First-principles data

According to r2SCAN+U, La3VO6 (Cmc21) has an energy to create one oxygen vacancy on a crystal facet of 5.89 eV.